DFT results

r2SCAN+U gives Ni3MoO4(TeO3)2 (space group P212121) a unit cell volume of 892.8 Å³ and a number of atoms in the cell of 64.
PBEsol predicts that Ag2PbS2Te (space group Imm2) has a unit cell volume of 324.6 Å³ and a number of atoms in the cell of 12.
r2SCAN gives Ti6VRu5 (space group Immm) a unit cell volume (24 atoms) of 350.6 Å³ and a volume per atom of 14.61 Å³.
LDA gives ZrSe2 (space group Pbca) a unit cell volume of 522.4 Å³ and a number of atoms in the cell of 24.